{"formula": "Cr2PdS4", "sg": "Fd-3m", "xc": "r2SCAN", "density [g/cm³]": 4.54}